| crystal | symmetry | system | method | remark | result |
|---|---|---|---|---|---|
| cubic Cs2KTbCl6 | #225 | - | r²SCAN+rVV10 | 4f levels left out | energy above the ground-state hull 13 meV atom⁻¹; D_calc 3.29 g/cm³ |
| orthorhombic Mg4Sc4ZnNi | #65 | - | PBEsol | - | formation energy from the elements -0.19 eV/atom |
| orthorhombic ScCoIr2B2 | #66 | (010) in-plane biaxial strain of -1% | PET-OMat-S (machine-learned potential) | - | lowest Γ-point phonon frequency excluding acoustic modes (imaginary reported as negative) 38.77 cm^-1 |
| rhombohedral K2CdSnCl6 | #146 | in the K2CdSnBr6 lattice | r2SCAN | doubtful | average electron effective mass 0.50 m0 |
| orthorhombic KHgP3O9 | #19 | - | r²SCAN shifted to the HSE06 gap | - | refractive index n (λ → ∞) 1.63; high-frequency dielectric constant 2.67; refractive index n (λ = 589 nm) 1.65; long-wavelength birefringence 0.026; birefringence Δn at 589 nm 0.028; Abbe value 56 |
| orthorhombic Sc3In5 | #65 | - | r2SCAN | - | volume dependence of the magnetic moment, ∂ln m/∂ln V -0.52; modulus of hydrostatic compression 68.9 GPa |
| tetragonal Sr2Pd4CuP3 | #115 | - | r2SCAN | - | average volume per atom 18.0 Å3/atom |
| TaVMoRu | P4mm | - | r2SCAN | - | bandwidth of hyperbolic dispersion 0.00 eV; interband ε2 averaged over 800–2500 nm 52 |